According to r2SCAN meta-GGA, NbPtB (space group Cmcm) has a unit cell volume of 152.0 Å³, a number of atoms in the cell of 12 and a volume per atom of 12.67 Å³.

According to r2SCAN meta-GGA, Cs2ZnO2 (space group P21/c) has a unit cell volume (Z = 8) of 952.4 Å³.

According to GGA-PBEsol, Y$_2$Cu$_8$Al$_3$Ga (space group P$\bar{4}$m2) has a unit cell volume of 203.0 Å³ and a number of formula units Z of 1.

At the r2SCAN+rVV10 level, Ge$_3$Se$_2$Br$_2$ (space group Cm) shows a unit cell volume (14 atoms) of 359.2 Å³.

At the DFT-LDA level, Al2Te5 (space group Cmc21) shows a unit cell volume (28 atoms) of 872.8 Å³.

At the r2SCAN+U+rVV10 level, FeBr2Cl (space group Imm2) shows a unit cell volume (Z = 2) of 216.2 Å³.

According to GGA-PBEsol, TiNi$_6$Al (space group Pmm2) has a unit cell volume of 89.19 Å³, a number of atoms in the cell of 8 and a volume per atom of 11.15 Å³.

According to HSE06 hybrid DFT, KCaBr$_3$ (potassium calcium bromide) (space group Cmcm) has a unit cell volume of 663.6 Å³ and a number of formula units Z of 4.

According to GGA-PBEsol, Cd$_3$SSe$_2$ (space group P3m1) has a unit cell volume of 162.4 Å³ and a number of atoms in the cell of 6.

At the EAM (force field) level, Ti$_3$MoCo$_2$ (space group P4/mmm) shows a unit cell volume (6 atoms) of 90.69 Å³.

At the r2SCAN meta-GGA level, TiNb$_2$B$_4$ (space group Immm) shows a unit cell volume (14 atoms) of 142.7 Å³.

At the r2SCAN+SOC level, TiHfSb (space group I4mm) shows a unit cell volume (Z = 2) of 119.7 Å³ and a volume per atom of 19.95 Å³.